Calculated properties

| compound | symmetry | functional | result |
|---|---|---|---|
| C10H14N2O4Se | P2_1 | r2SCAN+rVV10 | unit-cell volume (Z = 2) 551.8 Å³ |
| Na2CuMnF8 | Cmmm | r2SCAN+U | volume of the conventional unit cell 303.6 Å³; number of atoms in the cell 24 |
| Fe3Mn6GeSi2 | P-3m1 | MACE-MPA-0 (machine-learned potential) | unit-cell volume (Z = 1) 137.5 Å³ |
| double perovskite tricalcium tungstate | - | HSE | unit cell volume 257.2 Å³; number of formula units Z 2 |
| Sr4V2O4(Se2O5)(SeO3)4 | Fdd2 | rVV10 | unit cell volume 3973 Å³; number of formula units Z 8 |
| TiIrRhAl | I-4m2 | PET-MAD-S 1.6 (machine-learned potential) | conventional cell volume 113.9 Å³; number of formula units Z 2 |
| In2GaAlP3As | Cm | SevenNet-l3i5 (machine-learned potential) | volume of the unit cell (16 atoms) 386.6 Å³; volume per atom 24.16 Å³ |
| BiCuTe2 | Pnma | r2SCAN+D4 | unit cell volume (Z = 4) 477.8 Å³; volume per atom 29.86 Å³ |
| Na2SrU2O7 | I4/mmm | r2SCAN+U | cell volume V 376.8 Å³; number of atoms in the cell 24 |
| Mo2Rh5Pt | Amm2 | r²SCAN | volume of the unit cell (16 atoms) 227.2 Å³ |
| GdAu3O6 | P-3 | HSE | conventional cell volume 409.5 Å³; number of formula units Z 3 |
| Sc2Zn2Al | P4/mbm | r²SCAN | cell volume 183.9 Å³; number of atoms in the cell 10; volume per atom 18.39 Å³ |
| CsAsF4 | P21 | r²SCAN | cell volume (Z = 2) 250.7 Å³ |
| NiZnSb | Pnma | r²SCAN | conventional cell volume (12 atoms) 204.1 Å³ |
| beta-zinc pyrovanadate | - | GGA-PBEsol | volume of the conventional unit cell 263.8 Å³; number of atoms in the cell 22 |
| Ti6PdPt | Pm-3 | r²SCAN | conventional cell volume 127.4 Å³; number of formula units Z 1; volume per atom 15.93 Å³ |